First-principles data

At the r2SCAN+rVV10 level, rhombohedral NaYS₂ [No. 166] shows a unit cell volume (hexagonal axes) of 267.8 Å³ and a number of formula units Z of 3.
At the SevenNet-l3i5 (machine-learned potential) level, orthorhombic Ba₃TaTi₂O₉ [No. 65] shows a unit cell volume of 407.9 Å³, a number of formula units Z of 2 and a volume per atom of 13.60 Å³.
At the hybrid DFT (HSE06) level, trigonal MgYCu₂Ga₂ [No. 164] shows a unit cell volume of 106.4 Å³ and a number of atoms in the cell of 6.
At the EAM (force field) level, trigonal WMoAl₁₀ [No. 149] shows a unit cell volume of 203.7 Å³ and a number of formula units Z of 1.
According to PET-OMat-S (machine-learned potential), tetragonal CaSnN₂ [No. 122] (remark: doubtful: it relaxed to a cell whose proportions differ from the given one's by over 8%) has a cell volume of 265.6 Å³ and a number of formula units Z of 4.
According to MACE-MPA-0 (machine-learned potential), rhombohedral PbNiC₂O₆ [No. 166] has a unit cell volume (hexagonal axes, Z = 3) of 353.2 Å³.
At the MACE-MPA-0 (machine-learned potential) level, Hf5Fe4Al [P4/mmm] shows a unit cell volume (Z = 1) of 161.1 Å³.
According to PET-OMat-S (machine-learned potential), monoclinic SnPb₂SiO₈ [No. 12] has a conventional cell volume of 296.0 Å³, a number of formula units Z of 2 and a volume per atom of 12.33 Å³.
According to DFT-PBE, trigonal BeZnS₂ [No. 156] has a conventional cell volume (4 atoms) of 69.17 Å³.
At the CHGNet 0.3.0 (machine-learned potential) level, monoclinic Zn₅SeTe₄ [No. 8] shows a cell volume of 568.3 Å³ and a number of formula units Z of 2.
According to r2SCAN+rVV10, tetragonal Hf₂CuNi₃Al₂ [No. 115] has a unit cell volume (8 atoms) of 110.9 Å³.
According to LAK, cubic CsPbF₃ has a unit cell volume (Z = 1) of 112.4 Å³.
At the r2SCAN+rVV10 level, monoclinic Mg₄SiS₆ [No. 9] shows a unit-cell volume of 931.5 Å³, a number of atoms in the cell of 44 and a volume per atom of 21.17 Å³.
At the HSE06+D3(BJ) level, trigonal WTiSe₃Te [No. 156] shows a cell volume (Z = 2) of 246.5 Å³.
According to DFT (r2SCAN), trigonal Sr₂MgSe₃ [No. 164] has a volume of the unit cell of 163.0 Å³, a number of formula units Z of 1 and a volume per atom of 27.17 Å³.
According to DFT (r2SCAN), orthorhombic Co₆PdNi [No. 25] has a cell volume V (8 atoms) of 90.29 Å³.